DFT results

crystal & symmetry & theory & result & measured \\
\hline
CuPd$_4$Se$_8$ & R$\bar{3}$m & DFT-r2SCAN & convex hull distance ΔE$_{hull}$ 52 meV per atom; crystal binding energy relative to isolated atoms 3.38 eV per atom; total density of states (TDOS) at E$_F$ 0.30 per eV per atom; unenhanced Sommerfeld coefficient γ 9.1 mJ/(mol K²); theoretical density 6.66 g/cm³ & - \\
Ce$_3$ScHf$_2$P$_6$ & C2/m & DFT-r2SCAN & convex hull distance ΔE$_{hull}$ 18 meV per atom; crystal binding energy relative to isolated atoms 5.72 eV per atom; total density of states (TDOS) at E$_F$ 0.70 per eV per atom; unenhanced Sommerfeld coefficient γ 19.8 mJ/(mol K²); theoretical density 6.47 g/cm³; formation energy E$_f$ calculated with spin–orbit coupling (SOC) -1.632 eV per atom & - \\
MoCr2Pd9 & P4/mmm & DFT-r2SCAN & convex hull distance ΔE$_{hull}$ 22 meV per atom; crystal binding energy relative to isolated atoms 4.24 eV per atom; total density of states (TDOS) at E$_F$ 0.99 per eV per atom; unenhanced Sommerfeld coefficient γ 28.1 mJ/(mol K²); theoretical density 10.78 g/cm³ & - \\
TlBa$_2$F$_8$ & Imm2 & DFT-r2SCAN & convex hull distance ΔE$_{hull}$ 71 meV per atom; crystal binding energy relative to isolated atoms 4.20 eV per atom; total density of states (TDOS) at E$_F$ 0.47 per eV per atom; unenhanced Sommerfeld coefficient γ 12.1 mJ/(mol K²); theoretical density 6.29 g/cm³; formation energy E$_f$ calculated with spin–orbit coupling (SOC) -2.991 eV per atom & - \\
Mg2HfSn & P4/mmm & DFT-r2SCAN & convex hull distance ΔE$_{hull}$ 82 meV per atom; crystal binding energy relative to isolated atoms 3.43 eV per atom; total density of states (TDOS) at E$_F$ 0.41 per eV per atom; unenhanced Sommerfeld coefficient γ 3.92 mJ/(mol K²); theoretical density 6.87 g/cm³; formation energy E$_f$ calculated with spin–orbit coupling (SOC) -0.170 eV per atom & - \\
MgIrSb & F$\bar{4}$3m & DFT-r2SCAN & convex hull distance ΔE$_{hull}$ 12 meV per atom; crystal binding energy relative to isolated atoms 4.24 eV per atom; total density of states (TDOS) at E$_F$ 0.57 per eV per atom; unenhanced Sommerfeld coefficient γ 4.02 mJ/(mol K²); theoretical density 9.35 g/cm³; formation energy E$_f$ calculated with spin–orbit coupling (SOC) -0.432 eV per atom & - \\
Ca$_2$Co$_4$Ge$_3$P & P4mm & DFT-r2SCAN & convex hull distance ΔE$_{hull}$ 0.0 meV per atom; crystal binding energy relative to isolated atoms 4.33 eV per atom; total density of states (TDOS) at E$_F$ 0.40 per eV per atom; unenhanced Sommerfeld coefficient γ 9.5 mJ/(mol K²); theoretical density 6.05 g/cm³ & - \\
cubic Laves phase UIr$_2$ & - & DFT-r2SCAN & convex hull distance ΔE$_{hull}$ 0.0 meV per atom; crystal binding energy relative to isolated atoms 7.25 eV per atom; total density of states (TDOS) at E$_F$ 1.34 per eV per atom; unenhanced Sommerfeld coefficient γ 9.45 mJ/(mol K²); theoretical density 19.38 g/cm³; formation energy E$_f$ calculated with spin–orbit coupling (SOC) -0.729 eV per atom & Sommerfeld coefficient = 51.9 mJ/(mol K²), density = 19.62 g/cm³ (MgCu2 type (C15), 293 K, X-ray powder diffraction) \\